| compound | space group | case | functional | remark | result |
|---|---|---|---|---|---|
| rhombohedral GaCdAsS | R3m | point defect V(As), at the allowed chemical potentials that minimize its formation energy | r2SCAN with HSE06 band edges | further charges may be stable | defect formation energy ΔH_D,q (q = -3, E_F = E_V) 6.70 eV |
| monoclinic Sn2Ba3P4 | P21/c | point defect V(Sn), 4e site at (0.35, 0.62, 0.41), most favorable growth conditions for the defect | r2SCAN+rVV10 with HSE06 band edges | further charges may be stable | defect formation energy ΔH_D,q (q = +4, E_F = E_V) 0.99 eV; defect formation energy ΔH_D,q (q = +3, E_F = E_V) 0.53 eV; defect formation energy ΔH_D,q (q = +2, E_F = E_V) 0.21 eV; defect formation energy ΔH_D,q (q = +1, E_F = E_V) 1.42 eV; defect formation energy ΔH_D,q (q = 0, E_F = E_V) 2.21 eV; defect formation energy ΔH_D,q (q = -2, E_F = E_V) 4.25 eV |
| orthorhombic black P | - | point defect Si(P), at the allowed chemical potentials that minimize its formation energy | r2SCAN+rVV10 with HSE06 band edges | - | defect formation energy ΔH_D,q (q = 0, E_F = E_V) 1.23 eV; defect formation energy ΔH_D,q (q = -1, E_F = E_V) 1.26 eV |
| ZrCuSiAs-type ZnLaAsO | P4/nmm | point defect Ni(Zn), at the allowed chemical potentials that minimize its formation energy | r2SCAN with HSE06 band edges | - | defect formation energy ΔH_D,q (q = +2, E_F = E_V) 1.00 eV; defect formation energy ΔH_D,q (q = +1, E_F = E_V) 0.65 eV; defect formation energy ΔH_D,q (q = 0, E_F = E_V) 0.63 eV; defect formation energy ΔH_D,q (q = -1, E_F = E_V) 1.22 eV; defect formation energy ΔH_D,q (q = -2, E_F = E_V) 2.27 eV |